* BaCa2Ga [P4/mmm]: r2SCAN electronic density of states at the Fermi level N(EF) 0.67 per eV per atom
* Mg4Se3Cl2 [Fdd2]: HSE06 calculated bandgap energy 3.21 eV
* HfₓZr₁₋ₓS₂ (x = 0.486) [P3̄m1, #164], random solid solution: HSE06 calculated bandgap energy 1.73 eV
* PdAs₂ [Pnnm, #58]: r2SCAN reflectance at 450 nm 59 %, reflectance at 550 nm 54 %, reflectance at 633 nm 55 %, reflectance at 650 nm 55 %
* Sr₃Fe₂O₅ [Immm, #71]: r2SCAN+U first moment of the normalized strontium partial phonon density of states 145 1/cm, first moment of the normalized iron partial phonon density of states 222 1/cm, first moment of the normalized oxygen partial phonon density of states 345 1/cm
* Ca₃Zn₃Al [C2/m, #12]: r2SCAN mean atoms-in-molecules (AIM) charge on Ca 1.32 e, mean atoms-in-molecules (AIM) charge on Zn -1.36 e, mean atoms-in-molecules (AIM) charge on Al 0.12 e
* BaBF₅ [Pmn2₁, #31]: PBEsol+D3 electron effective mass m* 0.57 m_e
* Au₂CdGeS₄ [Pmn2₁, #31], keeping the Ag₂CdGeS₄ lattice: PBEsol lowest photon energy hν with α ≥ 10 μm⁻¹ 2.135 eV, reflectance at 589 nm 33.07 %, refractive index at 589 nm 3.657, refractive index at 193 nm 1.877, extinction coefficient k at 193 nm 1.897
* Li4Ga3Si3O12Br [P-43n], at 300 K: r2SCAN frequency below which phonons contribute 50% of κL in 100 nm grains 60 1/cm, frequency below which phonons contribute 90% of κL in 100 nm grains 132 1/cm
* Li₂NbF₆ (101̄0) [P3̄1m, #162], top layer LiF₂, then NbF₂: r2SCAN perpendicular relaxation of the outermost fluorine atoms away from the slab's central plane -0.06 Å, perpendicular relaxation of the outermost lithium atoms away from the slab's central plane -0.23 Å
* IrGa₃ [P4₂/mnm, #136], hole transport: HSE06 with spin–orbit coupling maximum PF/τ at 300 K 19 ×10¹⁰ W/(m K² s), maximum PF/τ at 600 K 40 ×10¹⁰ W/(m K² s), maximum PF/τ at 900 K 44 ×10¹⁰ W/(m K² s)
* NaMo₆Cl₁₃ [P1̄, #2]: r2SCAN+U+rVV10 shear modulus μ 10.3 GPa, E 25.9 GPa, Poisson coefficient 0.26, calculated density 3.70 g cm⁻³, hydrostatic bulk modulus 17.2 GPa, universal anisotropy index (5G_V/GR + KV/KR − 6) 1.2
* Ca₂GaNbO₆ [C2/m, #12]: r2SCAN average Bader volume of Ca 11.7 Å³, average Bader volume of Ga 6.8 Å³, average Bader volume of Nb 8.7 Å³, average Bader volume of O 12.8 Å³
* Sc6Sn2O [Fm-3m]: r2SCAN interband contribution to ε2 at 0.5 eV 52, interband contribution to ε2 at 0.75 eV 52, interband contribution to ε2 at 1 eV 25, interband contribution to ε2 at 1.25 eV 22, interband contribution to ε2 at 1.5 eV 10, interband contribution to ε2 at 2 eV 11
* Tl₂InTaCl₈ [P2/m, #10]: r2SCAN+rVV10 shortest Ta–Cl distance 2.35 Å, shortest Tl–Cl distance 2.91 Å, shortest In–Cl distance 2.97 Å
* C14 PrMn₂: r2SCAN (ρλ)_max (worst transport axis) 42.1 ×10⁻¹⁶ Ω m², degree of spin polarization of the current -39 %